Simulation summary

formula & space group & functional & remark & result \\
\hline
triclinic Pd₃CuO₆ & P1, #1 & r2SCAN+U & - & average spin moment per Cu atom including induced moments 1 μ_B \\
monoclinic IrAg₂Ca₂O₆ & C2/m, #12 & r²SCAN & - & average spin moment per Ir atom including induced moments 3 μ_B \\
tetragonal Ti₂MgO₄ & I4₁/a, #88 & r2SCAN+U & - & average spin moment per Ti atom including induced moments 1 μ_B \\
monoclinic technetium tetraiodide & P2/c, #13 & r2SCAN+rVV10 & - & average spin moment per Tc atom including induced moments 3 μ_B \\
elpasolite CrKCs₂F₆ & - & r2SCAN+U & - & average spin moment per Cr atom including induced moments 3 μ_B \\
tetragonal BiGdOSe₂ & P4/nmm, #129 & r2SCAN+rVV10 & - & average spin moment per Gd atom including induced moments 7 μ_B \\
monoclinic IrRbHCl₆ & Pm, #6 & r2SCAN+rVV10 & - & average spin moment per Ir atom including induced moments 1 μ_B \\
monoclinic sodium tetrafluoroferrate & P2₁/c, #14 & r2SCAN+U & - & average spin moment per Fe atom including induced moments 5 μ_B \\
orthorhombic ReMg₂SrN₄ & Pmn2₁, #31 & r²SCAN & - & average spin moment per Re atom including induced moments 1 μ_B \\
trigonal PdNi₂F₆ & P3̄1m, #162 & r2SCAN+U & - & average spin moment per Ni atom including induced moments 2 μ_B; average spin moment per Pd atom including induced moments 2 μ_B \\
orthorhombic Ir₃RuO₈ & Immm, #71 & r²SCAN & - & average spin moment per Ru atom including induced moments 0.40 μ_B \\
orthorhombic SnEu₂S₄ & Pbam, #55 & r2SCAN+U & - & average spin moment per Eu atom including induced moments 6.97 μ_B \\
monoclinic GdCBr & C2/m, #12 & r²SCAN & - & average spin moment per Gd atom including induced moments 7.06 μ_B \\
orthorhombic MnCuLiO₄ & Imma, #74 & r²SCAN & - & average spin moment per Cu atom including induced moments 1.9 μ_B; average spin moment per Mn atom including induced moments 2.91 μ_B \\
pyrochlore Re₂Cd₂O₇ & - & r²SCAN & With all its spins parallel, the crystal lies 4.4 meV per spin above this order in r2SCAN, which is far more than in the model. So its spins don't follow the model, and none of these values can be relied on & average spin moment per Re atom including induced moments 1.76 μ_B \\
1T-Gd₂CCl₂ & P3̄m1, #164 & r2SCAN+rVV10 & - & average spin moment per Gd atom including induced moments 7 μ_B \\
orthorhombic VCs₂Te₃ & Cmcm, #63 & r2SCAN+rVV10 & - & average spin moment per V atom including induced moments 1 μ_B \\
orthorhombic CoMgFrF₆ & Imma, #74 & r2SCAN+U & - & average spin moment per Co atom including induced moments 4 μ_B \\
trigonal NiLi₂O₂ & P3̄m1, #164 & r2SCAN+U & - & average spin moment per Ni atom including induced moments 2 μ_B \\
rhombohedral VIn₃Na₃Cl₈ & R3̄m, #166 & r2SCAN+U+rVV10 & - & average spin moment per V atom including induced moments 3 μ_B \\
orthorhombic Pt₃CoO₆ & Cmmm, #65 & r2SCAN+U & - & average spin moment per Co atom including induced moments 3 μ_B \\
KEuCuH4 & P21/m & r2SCAN+U & - & average spin moment per Eu atom including induced moments 6.99 μ_B \\
Cu2FeInS4 & I-42m & r²SCAN & - & average spin moment per Fe atom including induced moments 4.78 μ_B \\
Sr2PtRhO6 & C2/m & r²SCAN & - & average spin moment per Rh atom including induced moments 1 μ_B \\